First-principles data

NbC(100) covered by Ti(101̄0)
functional: r2SCAN+rVV10
ideal work of separation: 3.63 J/m^2
shortest distance across the interface: 2.08 angstrom
work function difference (film minus the substrate): 0.28 eV

Ca₂ZnN₂(001) on a MgS(100) substrate
functional: r2SCAN+rVV10 with HSE06 band edges
band offset VBM(film) − VBM(substrate): 0.0530 eV
band offset CBM(film) − CBM(substrate): -2.18 eV

Ti2Ga3Al4 (C2/m)
functional: r2SCAN
Ti 3d orbital occupancy per atom: 3.1
EF-referenced center of mass of the occupied Ti 3d partial DOS: -1.45 eV
Ga 4s orbital occupancy per atom: 1.1
EF-referenced center of mass of the occupied Ga 4s partial DOS: -6.18 eV
Ga 4p orbital occupancy per atom: 2.2
EF-referenced center of mass of the occupied Ga 4p partial DOS: -3.79 eV

RbPuGeS4 (P-1)
functional: r2SCAN+rVV10
convex hull distance ΔE_hull: 0.0 meV/atom
atomization energy per atom: 4.36 eV/atom
density ρ: 4.75 g/cc
SOC-corrected formation energy: -1.359 eV/atom

Sr6Sc2Al4O15 (C2), Sr on Sc's site
functional: r2SCAN with HSE06 band edges
N_unpaired (q = +1): 0.00
N_unpaired (q = 0): 1
N_unpaired (q = -1): 0.00

orthorhombic intermetallic CaMg₅Ag₂ (Immm, orthorhombic)
functional: r2SCAN
absorptive part of the interband relative permittivity at 3 eV: 4.0
absorptive part of the interband relative permittivity at 5 eV: 1.3

orthorhombic ZnAlON (Pmc2₁, orthorhombic), Al-on-Zn antisite defect
functional: r2SCAN with HSE06 band edges
E(+1/0) - E_VBM: 3.40 eV
E_CBM - E(+1/0): 0.05 eV

La12Fe3In2 (I4/mmm)
functional: r2SCAN
average partial charge on lanthanum by Bader partitioning: 0.68 e
average partial charge on iron by Bader partitioning: -1.47 e
average partial charge on indium by Bader partitioning: -1.86 e

orthorhombic Li₂GeO₃ (lithium metagermanate) (Cmc2₁, orthorhombic)
functional: r2SCAN
density ρ: 3.53 g/cc
decomposition energy ΔEd (compound minus competing phases): 5 meV/atom
atomization energy per atom: 4.72 eV/atom
experiment: density 3.5 g/cm³ (single crystal, 293 K, ultrasonic velocity)

tetragonal intermetallic Sc₅Fe₂Au (I4/mcm, tetragonal)
functional: r2SCAN+SOC
magnetic anisotropy energy density: -1.69 MJ/m³
magnetic anisotropy energy (MAE): -0.84 meV per magnetic atom
spin magnetisation: 0.12 T

orthorhombic intermetallic V₁₃W₃ (Amm2, orthorhombic)
functional: r2SCAN
density of states at the Fermi energy: 1.41 per eV per atom

tetragonal intermetallic LaCu₂GaAl (I4̄m2, tetragonal)
functional: r2SCAN
energy width ΔE of the hyperbolic window: 0.00 eV
average interband ε₂ between 800 and 2500 nm: 31